Calculated properties

We ran HSE06 on Cs2MnTe2 [Ibam] and found that its calculated least direct gap is 3.35 eV and its calculated band gap with spin-orbit coupling is 3.03 eV.
When p-type transport in trigonal FeSn2C6N6 [No. 147] is calculated with r²SCAN + SOC, the Seebeck coefficient at 300 K (doping 1e+18 per cm³) is 657 μV/K, the Seebeck coefficient at 300 K (doping 1e+19 per cm³) is 459 μV/K, the Seebeck coefficient at 300 K (doping 1e+20 per cm³) is 272 μV/K and the Seebeck coefficient at 300 K (doping 1e+21 per cm³) is 135 μV/K.
When rhombohedral ScYSbTe [No. 160] is calculated with r²SCAN+rVV10, the volume is 27.4 Å³/atom.
We ran r²SCAN+U on triclinic Cr2Ca2O7 [No. 2] and found that its mean phonon frequency (Ca) is 195 cm-1, its mean phonon frequency (Cr) is 381 cm-1 and its mean phonon frequency (O) is 419 cm-1.